DFT results

With r2SCAN with HSE06 band edges, we obtain for Vac_Sb in AlPd2SbTi2 (No. 122) a zero-phonon energy for hole capture at a centre of charge 0 of 0.54 eV, a Franck–Condon shift for hole capture at charge 0 of 0.06 eV, a photoluminescence peak energy for radiative recombination of a valence-band hole with the defect in charge state 0 of 0.48 eV and an emission FWHM at 300 K for hole capture in charge state 0 of 0.13 eV.

Calculations on C on O's site in AgAlO2 (P63/mmc) with r2SCAN with HSE06 band edges yield a zero-phonon line (ZPL) for electron capture at q = +1 of 1.85 eV, an E_rel (e⁻ capture at q = +1) of 0.23 eV, an average phonon energy ⟨ħω⟩ for electron trapping at a defect of charge +1 of 79 meV, a lower bound on the Huang–Rhys factor S for electron capture in charge state +1 of 2.9, a classical barrier for nonradiative electron capture in the +1 charge state of 2.83 eV and a free-to-bound emission peak (radiative electron capture, initial q = +1) of 1.62 eV.

Calculations on interstitial Bi in RbBiCr4O14 (P21/c) with r2SCAN with HSE06 band edges (remark: further charges may be stable) yield a zero-phonon energy for hole capture at a centre of charge +1 of 1.88 eV, a Franck–Condon shift for hole capture at charge +1 of 0.72 eV, a photoluminescence peak energy for radiative recombination of a valence-band hole with the defect in charge state +1 of 1.16 eV and an emission FWHM at 300 K for hole capture in charge state +1 of 0.55 eV.

With r2SCAN+rVV10 with HSE06 band edges, we obtain for O vacancy in Hg2GeO4 (Fddd) (remark: further charges may be stable) a zero-phonon energy for hole capture at a centre of charge 0 of 1.21 eV, a Franck–Condon shift for hole capture at charge 0 of 0.77 eV, a mean energy of the phonons coupled to hole capture by a centre of charge 0 of 17 meV and a classical barrier height E_b for nonradiative h⁺ capture at q = 0 of 0.06 eV.

Calculations on Cl_O in O4Sn2Ti (No. 135) (Wyckoff position 8h (0.1, 0.62, 0)) with r2SCAN with HSE06 band edges yield a zero-phonon energy for hole capture at a centre of charge 0 of 1.41 eV, a Franck–Condon shift for hole capture at charge 0 of 0.51 eV, a mean energy of the phonons coupled to hole capture by a centre of charge 0 of 68 meV, a lower-bound estimate of the Huang–Rhys parameter S for hole trapping in charge state 0 of 7.5, a classical barrier height E_b for nonradiative h⁺ capture at q = 0 of 0.40 eV and a photoluminescence peak energy for radiative recombination of a valence-band hole with the defect in charge state 0 of 0.90 eV.

With r2SCAN with HSE06 band edges, we obtain for N_O in BaO8P2Pd (No. 12) (8j site at (0.01, 0.26, 0.31)) a zero-phonon energy for hole capture at a centre of charge -1 of 2.44 eV, a Franck–Condon shift for hole capture at charge -1 of 0.68 eV, a mean energy of the phonons coupled to hole capture by a centre of charge -1 of 76 meV, a lower-bound estimate of the Huang–Rhys parameter S for hole trapping in charge state -1 of 8.9, a classical barrier height E_b for nonradiative h⁺ capture at q = -1 of 1.14 eV and a photoluminescence peak energy for radiative recombination of a valence-band hole with the defect in charge state -1 of 1.76 eV.

With r2SCAN+rVV10 with HSE06 band edges, we obtain for Nb on Mo's site in α-MoO3 (Pnma) (remark: further charges may be stable) a zero-phonon line (ZPL) for electron capture at q = 0 of 2.10 eV, an E_rel (e⁻ capture at q = 0) of 1.10 eV, an average phonon energy ⟨ħω⟩ for electron trapping at a defect of charge 0 of 72 meV, a lower bound on the Huang–Rhys factor S for electron capture in charge state 0 of 15.3, a classical barrier for nonradiative electron capture in the 0 charge state of 0.23 eV and a free-to-bound emission peak (radiative electron capture, initial q = 0) of 1.00 eV.

With r2SCAN with HSE06 band edges, we obtain for Cu_i in α-Al2O3 (No. 167) a zero-phonon line (ZPL) for electron capture at q = +2 of 5.20 eV, an E_rel (e⁻ capture at q = +2) of 1.41 eV, an average phonon energy ⟨ħω⟩ for electron trapping at a defect of charge +2 of 88 meV, a lower bound on the Huang–Rhys factor S for electron capture in charge state +2 of 16.0, a classical barrier for nonradiative electron capture in the +2 charge state of 2.57 eV and a free-to-bound emission peak (radiative electron capture, initial q = +2) of 3.80 eV.

Calculations on S_As in boron subarsenide (AsB6) with r2SCAN with HSE06 band edges yield a zero-phonon energy for hole capture at a centre of charge 0 of 1.96 eV, a Franck–Condon shift for hole capture at charge 0 of 0.35 eV, a mean energy of the phonons coupled to hole capture by a centre of charge 0 of 44 meV, a lower-bound estimate of the Huang–Rhys parameter S for hole trapping in charge state 0 of 8.0, a classical barrier height E_b for nonradiative h⁺ capture at q = 0 of 1.85 eV and a photoluminescence peak energy for radiative recombination of a valence-band hole with the defect in charge state 0 of 1.61 eV.

With r2SCAN with HSE06 band edges, we obtain for Nd on Ca's site in SrCaNF (R3m) a zero-phonon energy for hole capture at a centre of charge 0 of 2.64 eV, a Franck–Condon shift for hole capture at charge 0 of 0.82 eV, a mean energy of the phonons coupled to hole capture by a centre of charge 0 of 39 meV, a lower-bound estimate of the Huang–Rhys parameter S for hole trapping in charge state 0 of 21.2, a classical barrier height E_b for nonradiative h⁺ capture at q = 0 of 1.01 eV and a photoluminescence peak energy for radiative recombination of a valence-band hole with the defect in charge state 0 of 1.82 eV.

With r2SCAN with HSE06 band edges, we obtain for Ni_Cu in CuSe2Y (No. 12) a zero-phonon energy for hole capture at a centre of charge -1 of 1.14 eV, a Franck–Condon shift for hole capture at charge -1 of 0.23 eV, a mean energy of the phonons coupled to hole capture by a centre of charge -1 of 21 meV, a lower-bound estimate of the Huang–Rhys parameter S for hole trapping in charge state -1 of 11.2, a classical barrier height E_b for nonradiative h⁺ capture at q = -1 of 0.88 eV and a photoluminescence peak energy for radiative recombination of a valence-band hole with the defect in charge state -1 of 0.90 eV.

With r2SCAN with HSE06 band edges, we obtain for Vac_N in Al3GaN4 (No. 215) a zero-phonon line (ZPL) for electron capture at q = +2 of 3.74 eV, an E_rel (e⁻ capture at q = +2) of 0.99 eV, an average phonon energy ⟨ħω⟩ for electron trapping at a defect of charge +2 of 53 meV, a lower bound on the Huang–Rhys factor S for electron capture in charge state +2 of 18.7, a classical barrier for nonradiative electron capture in the +2 charge state of 1.92 eV and a free-to-bound emission peak (radiative electron capture, initial q = +2) of 2.75 eV.

Calculations on Cl_O in O6Si2Ti (No. 15) (8f site, fractional coordinates 0.14, 0.24, 0.22) with r2SCAN with HSE06 band edges (remark: further charges may be stable) yield a zero-phonon energy for hole capture at a centre of charge 0 of 3.52 eV, a Franck–Condon shift for hole capture at charge 0 of 0.91 eV, a mean energy of the phonons coupled to hole capture by a centre of charge 0 of 89 meV, a lower-bound estimate of the Huang–Rhys parameter S for hole trapping in charge state 0 of 10.3, a classical barrier height E_b for nonradiative h⁺ capture at q = 0 of 1.86 eV and a photoluminescence peak energy for radiative recombination of a valence-band hole with the defect in charge state 0 of 2.60 eV.

With r2SCAN+rVV10 with HSE06 band edges, we obtain for N on S's site in SiSeS (Cmmm) (remark: further charges may be stable) a zero-phonon line (ZPL) for electron capture at q = 0 of 1.76 eV, an E_rel (e⁻ capture at q = 0) of 0.29 eV, an average phonon energy ⟨ħω⟩ for electron trapping at a defect of charge 0 of 80 meV, a classical barrier for nonradiative electron capture in the 0 charge state of 1.84 eV, a free-to-bound emission peak (radiative electron capture, initial q = 0) of 1.47 eV and a FWHM at 300 K of the luminescence from electron capture by a centre of charge 0 of 0.38 eV.

Calculations on N on O's site in LaV3O9 (P21/m) (site 4f at 0.39 0.59 0.56) with r2SCAN with HSE06 band edges (remark: further charges may be stable) yield a zero-phonon line (ZPL) for electron capture at q = 0 of 2.39 eV, an E_rel (e⁻ capture at q = 0) of 0.80 eV, an average phonon energy ⟨ħω⟩ for electron trapping at a defect of charge 0 of 69 meV, a lower bound on the Huang–Rhys factor S for electron capture in charge state 0 of 11.6, a classical barrier for nonradiative electron capture in the 0 charge state of 0.78 eV and a free-to-bound emission peak (radiative electron capture, initial q = 0) of 1.59 eV.

Calculations on O_Sb in half-Heusler PtSbTb with r2SCAN with HSE06 band edges yield a zero-phonon line (ZPL) for electron capture at q = 0 of 0.51 eV, an E_rel (e⁻ capture at q = 0) of 0.07 eV, a free-to-bound emission peak (radiative electron capture, initial q = 0) of 0.43 eV and a FWHM at 300 K of the luminescence from electron capture by a centre of charge 0 of 0.15 eV.

Calculations on Pd_i in monoclinic Ga2O3 with DD-RSH-CAM (remark: further charges may be stable) yield a zero-phonon energy for hole capture at a centre of charge +1 of 2.99 eV, a Franck–Condon shift for hole capture at charge +1 of 1.50 eV, a mean energy of the phonons coupled to hole capture by a centre of charge +1 of 56 meV, a lower-bound estimate of the Huang–Rhys parameter S for hole trapping in charge state +1 of 26.9, a classical barrier height E_b for nonradiative h⁺ capture at q = +1 of 0.37 eV and a photoluminescence peak energy for radiative recombination of a valence-band hole with the defect in charge state +1 of 1.48 eV.

Calculations on Li_Mg in MgO6Ta2 (No. 60) with r2SCAN with HSE06 band edges (remark: further charges may be stable) yield a zero-phonon line (ZPL) for electron capture at q = 0 of 4.87 eV, an E_rel (e⁻ capture at q = 0) of 1.25 eV, an average phonon energy ⟨ħω⟩ for electron trapping at a defect of charge 0 of 70 meV, a lower bound on the Huang–Rhys factor S for electron capture in charge state 0 of 18.0, a classical barrier for nonradiative electron capture in the 0 charge state of 2.62 eV and a free-to-bound emission peak (radiative electron capture, initial q = 0) of 3.62 eV.

With r2SCAN with HSE06 band edges, we obtain for F_O in Bi3InMo2O12 (No. 15) (8f site, fractional coordinates 0.05, 0.29, 0.53) (remark: further charges may be stable) a zero-phonon energy for hole capture at a centre of charge 0 of 2.94 eV, a Franck–Condon shift for hole capture at charge 0 of 0.81 eV, a mean energy of the phonons coupled to hole capture by a centre of charge 0 of 78 meV, a lower-bound estimate of the Huang–Rhys parameter S for hole trapping in charge state 0 of 10.4, a classical barrier height E_b for nonradiative h⁺ capture at q = 0 of 1.39 eV and a photoluminescence peak energy for radiative recombination of a valence-band hole with the defect in charge state 0 of 2.13 eV.

Calculations on Cr_Ge in Ca4GeP4 (No. 137) with r2SCAN with HSE06 band edges (remark: further charges may be stable) yield a zero-phonon line (ZPL) for electron capture at q = +1 of 0.43 eV, an E_rel (e⁻ capture at q = +1) of 0.24 eV, an average phonon energy ⟨ħω⟩ for electron trapping at a defect of charge +1 of 41 meV, a lower bound on the Huang–Rhys factor S for electron capture in charge state +1 of 5.8 and a classical barrier for nonradiative electron capture in the +1 charge state of 0.04 eV.

Calculations on O_S in orthorhombic GeS with r2SCAN+rVV10 with HSE06 band edges yield a zero-phonon energy for hole capture at a centre of charge -2 of 1.30 eV, a Franck–Condon shift for hole capture at charge -2 of 0.57 eV, a mean energy of the phonons coupled to hole capture by a centre of charge -2 of 15 meV, a lower-bound estimate of the Huang–Rhys parameter S for hole trapping in charge state -2 of 37.3, a classical barrier height E_b for nonradiative h⁺ capture at q = -2 of 0.24 eV and a photoluminescence peak energy for radiative recombination of a valence-band hole with the defect in charge state -2 of 0.74 eV.

With r2SCAN with HSE06 band edges, we obtain for O_i in wollastonite-2M (CaO3Si) a zero-phonon line (ZPL) for electron capture at q = 0 of 3.59 eV.

With r2SCAN with HSE06 band edges, we obtain for Ti_Ta in Ca4O9Ta2 (No. 14) (on the 4e position, fractional coordinates 0.33, 0.51, 0.16) a zero-phonon line (ZPL) for electron capture at q = 0 of 4.41 eV, an E_rel (e⁻ capture at q = 0) of 1.47 eV, an average phonon energy ⟨ħω⟩ for electron trapping at a defect of charge 0 of 56 meV, a lower bound on the Huang–Rhys factor S for electron capture in charge state 0 of 26.1, a classical barrier for nonradiative electron capture in the 0 charge state of 1.48 eV and a free-to-bound emission peak (radiative electron capture, initial q = 0) of 2.95 eV.

With r2SCAN with HSE06 band edges, we obtain for Co_Mg in lithium niobate-type MgO3Ti (remark: further charges may be stable) a zero-phonon line (ZPL) for electron capture at q = +2 of 3.69 eV, an E_rel (e⁻ capture at q = +2) of 0.66 eV, an average phonon energy ⟨ħω⟩ for electron trapping at a defect of charge +2 of 77 meV, a lower bound on the Huang–Rhys factor S for electron capture in charge state +2 of 8.7 and a free-to-bound emission peak (radiative electron capture, initial q = +2) of 3.03 eV.

With r2SCAN with HSE06 band edges, we obtain for Vac_As in As4Ga2SiZn (No. 121) a zero-phonon line (ZPL) for electron capture at q = 0 of 0.86 eV, an E_rel (e⁻ capture at q = 0) of 0.33 eV, an average phonon energy ⟨ħω⟩ for electron trapping at a defect of charge 0 of 25 meV, a lower bound on the Huang–Rhys factor S for electron capture in charge state 0 of 13.2, a classical barrier for nonradiative electron capture in the 0 charge state of 0.21 eV and a free-to-bound emission peak (radiative electron capture, initial q = 0) of 0.53 eV.

Calculations on Li_Mg in BiMg2O6P (No. 62) (Wyckoff position 4c at (0.41, 0.25, 0.8)) with r2SCAN with HSE06 band edges (remark: further charges may be stable) yield a zero-phonon line (ZPL) for electron capture at q = 0 of 3.73 eV, an E_rel (e⁻ capture at q = 0) of 1.06 eV, an average phonon energy ⟨ħω⟩ for electron trapping at a defect of charge 0 of 54 meV, a lower bound on the Huang–Rhys factor S for electron capture in charge state 0 of 19.5, a classical barrier for nonradiative electron capture in the 0 charge state of 1.68 eV and a free-to-bound emission peak (radiative electron capture, initial q = 0) of 2.67 eV.

Calculations on B vacancy in Pb6B10O21 (P-1) (site 2i at 0.28 0.83 0.24) with r2SCAN with HSE06 band edges (remark: further charges may be stable) yield a zero-phonon line (ZPL) for electron capture at q = -2 of 2.45 eV, an E_rel (e⁻ capture at q = -2) of 1.22 eV, an average phonon energy ⟨ħω⟩ for electron trapping at a defect of charge -2 of 72 meV, a classical barrier for nonradiative electron capture in the -2 charge state of 0.31 eV, a free-to-bound emission peak (radiative electron capture, initial q = -2) of 1.23 eV and a FWHM at 300 K of the luminescence from electron capture by a centre of charge -2 of 0.74 eV.

Calculations on S_O in palmierite-type O8P2Sr3 (Wyckoff position 6c at (0, 0, 0.33)) with r2SCAN with HSE06 band edges yield a zero-phonon line (ZPL) for electron capture at q = +2 of 5.75 eV, an E_rel (e⁻ capture at q = +2) of 3.04 eV, an average phonon energy ⟨ħω⟩ for electron trapping at a defect of charge +2 of 64 meV, a lower bound on the Huang–Rhys factor S for electron capture in charge state +2 of 47.3, a classical barrier for nonradiative electron capture in the +2 charge state of 0.60 eV and a free-to-bound emission peak (radiative electron capture, initial q = +2) of 2.71 eV.

With r2SCAN+rVV10 with HSE06 band edges, we obtain for Va_O in O8ScTe2V (No. 14) (on the 4e position, fractional coordinates 0.24, 0.57, 0.86) a zero-phonon energy for hole capture at a centre of charge +1 of 2.55 eV, a Franck–Condon shift for hole capture at charge +1 of 1.32 eV, a mean energy of the phonons coupled to hole capture by a centre of charge +1 of 67 meV, a classical barrier height E_b for nonradiative h⁺ capture at q = +1 of 0.29 eV, a photoluminescence peak energy for radiative recombination of a valence-band hole with the defect in charge state +1 of 1.23 eV and an emission FWHM at 300 K for hole capture in charge state +1 of 0.76 eV.

With r2SCAN+rVV10 with HSE06 band edges, we obtain for La_W in 2H-Se2W (remark: further charges may be stable) a zero-phonon line (ZPL) for electron capture at q = 0 of 1.08 eV, an E_rel (e⁻ capture at q = 0) of 0.11 eV, an average phonon energy ⟨ħω⟩ for electron trapping at a defect of charge 0 of 18 meV, a lower bound on the Huang–Rhys factor S for electron capture in charge state 0 of 6.0, a classical barrier for nonradiative electron capture in the 0 charge state of 2.20 eV and a free-to-bound emission peak (radiative electron capture, initial q = 0) of 0.97 eV.

Calculations on Sn on Nb's site in B-Nb2O5 (C2/c) with HSE06 yield a zero-phonon line (ZPL) for electron capture at q = 0 of 3.02 eV, an E_rel (e⁻ capture at q = 0) of 1.54 eV, an average phonon energy ⟨ħω⟩ for electron trapping at a defect of charge 0 of 50 meV, a lower bound on the Huang–Rhys factor S for electron capture in charge state 0 of 31.0, a classical barrier for nonradiative electron capture in the 0 charge state of 0.36 eV and a free-to-bound emission peak (radiative electron capture, initial q = 0) of 1.49 eV.

With r2SCAN with HSE06 band edges, we obtain for N_O in BaO2 (No. 15) a zero-phonon energy for hole capture at a centre of charge -1 of 2.86 eV, a Franck–Condon shift for hole capture at charge -1 of 1.35 eV, a mean energy of the phonons coupled to hole capture by a centre of charge -1 of 75 meV, a lower-bound estimate of the Huang–Rhys parameter S for hole trapping in charge state -1 of 17.9, a classical barrier height E_b for nonradiative h⁺ capture at q = -1 of 0.42 eV and a photoluminescence peak energy for radiative recombination of a valence-band hole with the defect in charge state -1 of 1.51 eV.